[r2SCAN] LaPtP [I41md, #109]: formation energy per atom = -1.6 eV per atom
[r2SCAN] CdZnGe2As4 [I-4, #82]: formation energy per atom = -0.2 eV per atom
[HSE06] WSiGe [P3212]: formation energy per atom = 0.0 eV per atom
[HSE06] Ag8Cu [R-3, #148] (remark: doubtful: it includes the strain energy of another functional's geometry): formation energy per atom = 0.0 eV per atom
[HSE06] Rb4ZrTe4 [P42/nmc]: formation energy per atom = -1.2 eV per atom
[r2SCAN+rVV10] Ba2CdAsP [Cmc21, #36]: formation energy per atom = -1.1 eV per atom
[r2SCAN+U+rVV10] KCrVBr6 [P-31c, #163]: formation energy per atom = -1.3 eV per atom
[r2SCAN] Fe2V2O7 [C2/c]: formation energy per atom = -2.2 eV per atom